Computed values

Crystal; Symmetry; Functional; Color coordinate L*; a*; CIELAB b* (+ yellow, − blue); C* value in CIELAB color space
Y4Ir2InGe4; C2/m; r2SCAN; 75; 1; 0.00; 1
HfTiNb; C2/m; r2SCAN; 78; 0.00; 0.00; 0.00
Sr₄NiSb₃O₁₂; Im3̄m; r²SCAN+U; 31; 1; -4; 4
Ru3S8; R-3; r2SCAN; 67; 0.00; -5; 5